DFT results

Calculations on Al1 In1 N3 Sc1 (P3m1) with DFT (LDA) yield a calculated band gap of 1.1 eV.